First-principles data

DFT (r2SCAN) gives SrBi2Nb2O9 in Cmc21 a largest component of the Pockels tensor of 24.7 pm/V, a largest product of the cubed refractive index and the Pockels coefficient of 313 pm/V and a maximum electro-optic figure of merit n³r/ε (ε along the field) of 6.23 pm/V. DFT (r2SCAN) predicts that Y<sub>4</sub>Zr<sub>3</sub>O<sub>12</sub> in P1 has a largest component of the Pockels tensor of 3.34 pm/V, a largest product of the cubed refractive index and the Pockels coefficient of 29.9 pm/V and a maximum electro-optic figure of merit n³r/ε (ε along the field) of 1.26 pm/V. DFT (r2SCAN) predicts that CuAlTeSe in I2<sub>1</sub>2<sub>1</sub>2<sub>1</sub> has a largest component of the Pockels tensor of 1.29 pm/V, a largest product of the cubed refractive index and the Pockels coefficient of 28.4 pm/V and a maximum electro-optic figure of merit n³r/ε (ε along the field) of 2.95 pm/V. DFT (r2SCAN) predicts that Ag2GeSiS4 in Pmn21 has a largest component of the Pockels tensor of 9.80 pm/V, a largest product of the cubed refractive index and the Pockels coefficient of 218 pm/V and a maximum electro-optic figure of merit n³r/ε (ε along the field) of 6.08 pm/V. DFT (r2SCAN) predicts that type-VIII clathrate Si has a largest component of the Pockels tensor of 0.76 pm/V, a largest product of the cubed refractive index and the Pockels coefficient of 27.3 pm/V, a maximum electro-optic figure of merit n³r/ε (ε along the field) of 2.50 pm/V and an index of refraction of 3.296. Experiment gives Si (Fd-3m) a refractive index of 3.44 (bulk). r2SCAN and r2SCAN+rVV10 gives ScInTe<sub>3</sub> in Cmc2<sub>1</sub> a largest component of the Pockels tensor of 3.79 pm/V, a largest product of the cubed refractive index and the Pockels coefficient of 140 pm/V and a maximum electro-optic figure of merit n³r/ε (ε along the field) of 7.97 pm/V. r2SCAN and r2SCAN+rVV10 gives Ag<sub>3</sub>NbTe<sub>2</sub>S<sub>2</sub> in Cmm2 a largest component of the Pockels tensor of 1.68 pm/V, a largest product of the cubed refractive index and the Pockels coefficient of 25.3 pm/V and a maximum electro-optic figure of merit n³r/ε (ε along the field) of 3.68 pm/V. r2SCAN and r2SCAN+rVV10 predicts that Cu3TaTe2Se2 in Cmm2 has a largest component of the Pockels tensor of 1.61 pm/V, a largest product of the cubed refractive index and the Pockels coefficient of 36.2 pm/V and a maximum electro-optic figure of merit n³r/ε (ε along the field) of 4.30 pm/V.